{"formula": "tetragonal Cu2FeI4", "sg": "I-42m, No. 121", "xc": "HISS", "magnetic moment per formula unit [μB]": 0.00}
{"formula": "trigonal Al2O3", "sg": "P-31c, No. 163", "xc": "DFT-HSE06", "magnetic moment per formula unit [μB]": 0.00}